Simulation summary

Within HSE, trigonal NiAgPd2In2 (space group P3m1) is found to have a computed E_gap of 0.00 eV.
monoclinic TeBr3 (space group Cm) was studied in HSE06+D3, where its computed E_gap equals 2.93 eV.
trigonal Sc2In3BN6 (space group P3m1) was studied in WC, where its computed E_gap equals 0.57 eV.
tetragonal SrY2PdO5 (space group P4/mbm) was studied in r²SCAN, where its computed E_gap equals 2.64 eV.
Within HSE, monoclinic NiAsP (space group P2_1/c) is found to have a computed E_gap of 0.00 eV.
Within HSE, orthorhombic InAl2As3 (space group Imm2) (biaxial ε_∥ = -1.2%, (001) plane) is found to have a computed E_gap of 1.96 eV.
BaPb2O3 (space group Imma) (on the lattice of BaSn2O3) was studied in HSE, where its computed E_gap equals 2.04 eV.
Within HSE, ScSeAt (space group Pmmn) is found to have a computed E_gap of 1.97 eV.